DFT results

We ran DFT-r2SCAN on Ca3Cu3(AsO4)4 (C2) and found that its electron mass (along b) is 4.4 m_e and its electron mass (at 16° from the normal to the bc plane) is 11 m_e.
We ran r2SCAN+rVV10 on I4<sub>1</sub>md NbP (101)/P6<sub>3</sub>/mcm Sc<sub>5</sub>Si<sub>3</sub> (0001) and found that its shortest distance across is 2.36 Å.
We ran r2SCAN shifted to the HSE06 gap+SOC on Bi1 Cs2 Sb2 (#69) and found that its calculated onset above band gap is 0.07 eV, its onset of direct absorption at 10 per μm is 0.95 eV, its direct absorption at 589 nm is 16 per μm and its efficiency of an ideal solar cell 0.5 μm thick by direct absorption is 9.6 %.
We ran DFT-HSE06 on the (111) face of silver orthosilicate (Ag<sub>4</sub>SiO<sub>4</sub>) (#86) (top layer O, then Ag, from the bulk band edges) and found that its surface ionization energy is 6.5 eV.
When As3 Mg5 N2 Sr2 (#139) is calculated with DFT-r2SCAN, the width of hyperbolic range is 0.00 eV and the mean interband ε2 from 800 to 2500 nm is 6.1.
We ran HSE06+SOC on Ca4 Cu3 P5 Zn2 (#194) and found that its undoped Seebeck coefficient with scattering by density of states (300 K) is 943 μV/K, its undoped Seebeck coefficient with scattering by density of states (600 K) is 524 μV/K and its undoped Seebeck coefficient with scattering by density of states (900 K) is 368 μV/K.
When Ag3 Se3 Y1 (#2) is calculated with r2SCAN+rVV10, the net moment is 0.0 μB/atom.
We ran r2SCAN+U on Cl9 Cs3 Na2 Np1 (#164) and found that its nearest neighbours (Np–Cl) is 2.61 Å, its nearest neighbours (Na–Cl) is 2.63 Å and its nearest neighbours (Cs–Cl) is 3.46 Å.